We ran r2SCAN on TlBS3 (space group No. 14) and found that its K_0 is 22 GPa. When Na3Sr3P2Sb (space group P-62m) is calculated with PBEsol, the K_0 is 37 GPa. We ran r2SCAN on Y2PtAu3Al4 (space group No. 115) and found that its K_0 is 117 GPa. We ran rVV10 on ordered TiS0.5Se1.25Te0.25 (space group No. 156) and found that its K_0 is 37 GPa. We ran r2SCAN on Nb7Mo (space group P4/mmm) and found that its K_0 is 186 GPa. We ran r2SCAN on BaSr2TeO6 (space group No. 14) and found that its K_0 is 98 GPa. When Cu3Mn4S8 (space group Cm) is calculated with r2SCAN, the K_0 is 68 GPa. We ran r2SCAN on CaBi2SnO8 (space group No. 65) and found that its K_0 is 145 GPa. We ran r²SCAN+rVV10 on Cs3Bi7Se12 (space group No. 8) and found that its K_0 is 32 GPa. We ran SevenNet-l3i5 (machine-learned potential) on Ta3Nb2Ag (space group No. 123) (remark: doubtful: it relaxed to a cell whose proportions differ from the given one's by over 8%) and found that its K_0 is 184 GPa. We ran r2SCAN on CuMgZn2Se4 (space group I-42m) and found that its K_0 is 61 GPa. We ran HSE06+D3(BJ) on ordered Al0.75Ga0.25Te0.25Se0.5S0.25 (space group No. 6) and found that its K_0 is 35 GPa. When Na2MnAs2 (space group Ibam) is calculated with r2SCAN, the K_0 is 29 GPa. When Mn6CoNi (space group No. 123) is calculated with r2SCAN, the K_0 is 116 GPa. We ran r2SCAN on Sc2Fe3Ga4 (space group No. 69) and found that its K_0 is 105 GPa. We ran PET-MAD-S 1.6 (machine-learned potential) on Mg2V2O7 (space group No. 12) and found that its K_0 is 108 GPa.